Compound  Symmetry  Case  Method  Calculated direct band gap [eV]
Ba2SrPbSe4  P2/m  +2.25% biaxial strain in the (001) plane, other dimensions held  GW (G0W0@HSE06)  3.282